[r2SCAN+U] Bi2CoMnO6 in P21/c: volume of the unit cell = 236.4 Å³, number of atoms in the cell = 20, volume per atom = 11.82 Å³